Computed values

r2SCAN run on Ti2Fe2IrPtGa2 (space group P-4m2) finished: largest on-site spin moment (sphere-integrated) = 2.15 μ_B
r2SCAN+U run on Ba2CuMoO6 (barium copper molybdenum oxide) (space group I4/mmm) finished: largest on-site spin moment (sphere-integrated) = 0.72 μ_B